Computed values

crystal  space group  theory  result
AuTi15O32  #2  r²SCANh  cell volume V (48 atoms) 499.7 Å³; volume per atom 10.41 Å³
CeTe3  #63  HSE06+D3  cell volume V 468.0 Å³; number of formula units Z 4
PtCu5Al2  #166  GGA-PBE  cell volume V (hexagonal axes, 24 atoms) 312.4 Å³; volume per atom 13.02 Å³
WV4C5  P-6m2  optB86b-vdW  cell volume V 94.77 Å³; number of atoms in the cell 10; volume per atom 9.476 Å³